Computed values

Si3N4, P migration by the vacancy mechanism, β-phase, on N's site, paired with a vacancy of N, charge +1
functional: hybrid DFT (HSE06)
remark: At the highest saddle the closed shell isn't the lowest electronic state; this method missed its lab check
E_mig for diffusion along [0 0 1]: 4.95 eV